First-principles data

1. (112)-oriented Rh$_4$ZnSi$_2$ surface (P4/mmm, #123): r²SCAN specific surface energy 1.92 J m-2
2. (221)-oriented B2 AuZn surface: r²SCAN specific surface energy 0.94 J m-2